At the DFT (PBEsol) level, MnCo5Tl6 intermetallic in Cmmm (-1% biaxial strain in the (001) plane) shows a net magnetization of 0.61 μB/atom.

According to r2SCAN+rVV10, Bi3TlO4Cl2 in P4/mmm has a net magnetization of 0.00 μB/atom.